Computed values

Ta2NbRuPt2 (Pmma, #51) by r2SCAN meta-GGA → worst-axis ρ0λ 28.3 ×10⁻¹⁶ Ω m²
Ca4Cu3Si (Pmm2, #25) by r2SCAN meta-GGA → worst-axis ρ0λ 52.3 ×10⁻¹⁶ Ω m²
Mg2Pt4Cu2B (I4/mmm) by r2SCAN meta-GGA → worst-axis ρ0λ 17.5 ×10⁻¹⁶ Ω m²
Sc4MgRu3 (P4/mmm) by r2SCAN meta-GGA → worst-axis ρ0λ 11.6 ×10⁻¹⁶ Ω m²
Np2Se5 (P42/nmc) by r2SCAN meta-GGA → worst-axis ρ0λ 120 ×10⁻¹⁶ Ω m², spin polarization P of the electric current -57 %
LuCuSi (P63/mmc, #194) by r2SCAN meta-GGA → worst-axis ρ0λ 45.7 ×10⁻¹⁶ Ω m²
HfNb2Mo (P4/mmm) by r2SCAN meta-GGA → worst-axis ρ0λ 9.33 ×10⁻¹⁶ Ω m²
Sr8Au2In (C2/m, #12) by r2SCAN meta-GGA → worst-axis ρ0λ 45.7 ×10⁻¹⁶ Ω m²